Calculated properties

Formula; Space group; System; Functional; Remark; Result
c-Na3SbS4; -; valence-band holes; r2SCAN + spin-orbit coupling; -; "Seebeck coefficient at 600 K (doping 1e+18 per cm³) 722 μV/K; Seebeck coefficient at 600 K (doping 1e+19 per cm³) 524 μV/K; Seebeck coefficient at 600 K (doping 1e+20 per cm³) 328 μV/K; Seebeck coefficient at 600 K (doping 1e+21 per cm³) 149 μV/K"
CuHgF5; C2/m; Cd dopant on a Hg site (Cd_Hg), on 1 of 4 sublattice sites; HSE06; doubtful: the cell isn't fully relaxed; substitution energy -2.5 eV
PbGeBr4; C2/m; -; HSE06; -; "theoretical smallest direct gap 3.074 eV; hole mass (harmonic mean over directions) 1.078 m_e"
cubic Ir (100) covered by cubic VN (100); -; -; r2SCAN+rVV10; -; "work of separation 3.74 J/m²; shortest distance across 2.05 Å; contact potential -2.13 eV"
Hf4FeRh3; P4/mmm; -; r2SCAN + spin-orbit coupling; -; "orbital moments (spins along c, Fe) 0.040 μB; orbital moments (spins along a, Fe) 0.033 μB"
C32H28Cl2CuN4O2; P-1; -; r2SCAN+rVV10; -; electron effective mass 9.80 m_e
Sc2NbB6; P6/mmm; -; PBEsol; -; "elastic constant C33 431.3 GPa; elastic constant C44 251.4 GPa; Poisson's ratio (Hill average) 0.118; longitudinal speed of sound in a polycrystal 10.74 km/s; transverse speed of sound in a polycrystal 7.068 km/s; elastic Debye temperature 1091 K"
GaAs; F-43m; migration of the Te_As–V_As pair, zinc-blende, 2- charge state; r²SCAN; -; "migration barrier (in all three dimensions) 3.23 eV; top of the highest hop in which the guest moves 3.09 eV"